r2SCAN with HSE06 band edges run on Os/AlSb(001) contact (remark: this method failed a lab check: a barrier's change between two contacts on one III–V crystal; this method failed a lab check: a barrier's change between two nitrides or other such compounds on Si or Ge) finished: electron Schottky barrier = 0.821 eV, hole Schottky barrier = 0.750 eV
DFT (r2SCAN) run on Y2Pt4Zn3Ga [P-4m2] finished: electronic density of states N(EF) with SO coupling = 0.47 per eV per atom
DD-RSH-CAM run on CaTiSiO5 [C2/c], Si on Ti's site finished: (+1/0) level relative to the valence band maximum = 2.29 eV, donor ionization energy (+1/0) = 4.06 eV
DFT (r2SCAN) run on Ca2Mg2Zn [Cmc21] finished: number of electrons in occupied 3d states per Zn atom = 10, occupied Zn 3d band center relative to the Fermi level = -7.22 eV
DFT (r2SCAN) run on MgIn2(BO3)2 [P-1], temp. 300 K finished: lattice thermal conductivity = 4.2 W m⁻¹ K⁻¹, isotopically pure κph = 4.2 W m⁻¹ K⁻¹, κph with boundary scattering for 100 nm grains = 3.1 W m⁻¹ K⁻¹, lattice heat diffusivity = 1.8 mm²/s, volumetric heat capacity at constant volume = 2.34 MJ/(m³ K), heat-capacity-weighted anharmonic phonon linewidth as a percentage of frequency = 2.6
DFT (r2SCAN) run on V8Pt [I4/mmm] finished: unscreened free-electron (Drude) plasma energy = 4.60 eV, smallest principal value of unscreened ħω_p = 4.03 eV, position of the lowest plasmon resonance = 10.55 eV, plasmonic quality factor −ε1/ε2 at 633 nm = 0.19, total solar absorptance of an opaque surface = 35 %, luminous transmittance of a 10 nm thick film = 19 %
r2SCAN+rVV10 run on LaBe2B3O8 [P1] finished: ΔHf = -2.99 eV atom⁻¹
hybrid DFT (HSE06) run on TlAgTeBr6 [P312] finished: calculated Eg^dir = 2.55 eV, calculated Eg (with SOC) = 1.97 eV, calculated lowest direct energy gap with spin–orbit effects = 2.24 eV
DFT (r2SCAN) run on TbMoO4Br [P-1] finished: elastic stiffness C45 = 2.1 GPa, elastic stiffness C46 = 4.3 GPa, elastic stiffness C56 = 0.8 GPa
DFT (r2SCAN) run on Ti2Ni2Pd2InAl [P-4m2] finished: plasma frequency = 3.68 eV, rms Fermi velocity ⟨v_F²⟩^(1/2) = 3.07 ×10⁵ m/s, λ × ρ0 = 11.8 ×10⁻¹⁶ Ω m², ħω_p,min = 3.62 eV, ωp,max = 3.79 eV, figure of merit ρλ along the optimal transport axis = 11.8 ×10⁻¹⁶ Ω m²
DFT (r2SCAN) run on La6Mg2N [Fm-3m] finished: plasma frequency = 2.80 eV, rms Fermi velocity ⟨v_F²⟩^(1/2) = 3.28 ×10⁵ m/s, λ × ρ0 = 22.6 ×10⁻¹⁶ Ω m², degree of transport spin polarisation = 3 %
DFT (r2SCAN) run on Ca5Pt2 [C2/c] finished: ⟨V_Bader⟩(Ca) = 18.4 Å3, ⟨V_Bader⟩(Pt) = 55.6 Å3